First-principles data

[GGA-PBEsol] Ti2RuNiSi2 in R-3m: unit cell volume (hexagonal axes, Z = 3) = 273.2 Å³
[GGA-PBE] Zr4Al3 in P6/mmm: unit cell volume (Z = 1) = 138.2 Å³
[GGA-PBEsol] Co2Se3 in P21/m: unit cell volume (Z = 2) = 162.2 Å³
[MACE-MPA-0 (machine-learned potential)] InBAl2N4 in P3m1: unit cell volume (Z = 1) = 85.38 Å³, volume per atom = 10.67 Å³
[rigid-ion Morse (force field)] BaSrZr2O6 in Imm2: unit cell volume (20 atoms) = 290.5 Å³
[GGA-PBE] Ge2TeS in P4/mmm: unit cell volume (4 atoms) = 96.17 Å³, volume per atom = 24.04 Å³
[HSE] BaCa2Ga6O12 in P-6: unit cell volume = 226.4 Å³, number of formula units Z = 1
[SevenNet-l3i5 (machine-learned potential)] rock salt AgCl: unit cell volume (8 atoms) = 178.0 Å³